DFT results

TiHg2Cd (space group P4/mmm)
functional: r2SCAN meta-GGA
field gradient Vzz (Ti): 0.19 ×10²¹ V/m²
field gradient's asymmetry (Ti): 0.00
quadrupole coupling size (Ti): 1.13 MHz
highest NQR line (Ti): 0.243 MHz
field gradient Vzz (Cd): 7.78 ×10²¹ V/m²
field gradient's asymmetry (Cd): 0.00

RbLu(NH2)4 (space group C2/c)
functional: r2SCAN meta-GGA
field gradient Vzz (Rb): 5.29 ×10²¹ V/m²
field gradient's asymmetry (Rb): 0.33
quadrupole coupling size (Rb): 17.1 MHz
highest NQR line (Rb): 8.69 MHz
field gradient Vzz (Lu): -5.14 ×10²¹ V/m²
field gradient's asymmetry (Lu): 0.88

Sc3SnN (space group Cmmm)
functional: r2SCAN meta-GGA
field gradient Vzz (Sn): 6.94 ×10²¹ V/m²
field gradient's asymmetry (Sn): 0.40
field gradient Vzz (N): -1.53 ×10²¹ V/m²
field gradient's asymmetry (N): 0.06
quadrupole coupling size (N): 0.755 MHz
highest NQR line (N): 0.577 MHz

Y3Au2Zn2Si4 (space group Immm)
functional: r2SCAN meta-GGA
field gradient Vzz (Zn): -3.68 ×10²¹ V/m²
field gradient's asymmetry (Zn): 0.19
quadrupole coupling size (Zn): 10.9 MHz
highest NQR line (Zn): 3.23 MHz

MnPt3 (space group P63/mmc)
functional: r2SCAN meta-GGA
field gradient Vzz (Mn): 0.14 ×10²¹ V/m²
field gradient's asymmetry (Mn): 0.00
quadrupole coupling size (Mn): 1.14 MHz
highest NQR line (Mn): 0.341 MHz

SrSb2O4 (space group C2/m)
functional: r2SCAN+rVV10
field gradient Vzz (Sr): 5.34 ×10²¹ V/m²
field gradient's asymmetry (Sr): 0.33
quadrupole coupling size (Sr): 39.4 MHz
highest NQR line (Sr): 6.50 MHz

CrCoNi6 (space group Amm2)
functional: r2SCAN meta-GGA
field gradient Vzz (Cr): -0.35 ×10²¹ V/m²
field gradient's asymmetry (Cr): 0.24
quadrupole coupling size (Cr): 1.29 MHz
highest NQR line (Cr): 0.649 MHz
field gradient Vzz (Co): 3.06 ×10²¹ V/m²
field gradient's asymmetry (Co): 0.09

barium orthotellurate (Ba3TeO6) (space group R-3)
functional: r2SCAN meta-GGA
field gradient Vzz (Ba): 7.89 ×10²¹ V/m²
field gradient's asymmetry (Ba): 0.60
quadrupole coupling size (Ba): 45.0 MHz
highest NQR line (Ba): 23.9 MHz

FeRh5Pt6 (space group Immm)
functional: r2SCAN meta-GGA
field gradient Vzz (Fe): 1.18 ×10²¹ V/m²
field gradient's asymmetry (Fe): 0.28

Cs2NaAu3(CN)6 (space group P63/mmc)
functional: r2SCAN meta-GGA
field gradient Vzz (Cs): 2.52 ×10²¹ V/m²
field gradient's asymmetry (Cs): 0.00
quadrupole coupling size (Cs): 0.209 MHz
highest NQR line (Cs): 0.045 MHz
field gradient Vzz (Na): 0.123 ×10²¹ V/m²
field gradient's asymmetry (Na): 0.00

Cr3Rh4Ga (space group I4/mmm)
functional: r2SCAN meta-GGA
field gradient Vzz (Rh): 3.38 ×10²¹ V/m²
field gradient's asymmetry (Rh): 0.31
field gradient Vzz (Ga): -0.49 ×10²¹ V/m²
field gradient's asymmetry (Ga): 0.00
quadrupole coupling size (Ga): 2.04 MHz
highest NQR line (Ga): 1.02 MHz

Fr2NaGaCl6 (space group Fm-3m)
functional: r2SCAN+rVV10
field gradient Vzz (Fr): 0.00 ×10²¹ V/m²
field gradient Vzz (Na): 0.00 ×10²¹ V/m²
field gradient Vzz (Ga): 0.00 ×10²¹ V/m²
field gradient Vzz (Cl): 14.0 ×10²¹ V/m²
field gradient's asymmetry (Cl): 0.00
quadrupole coupling size (Cl): 27.7 MHz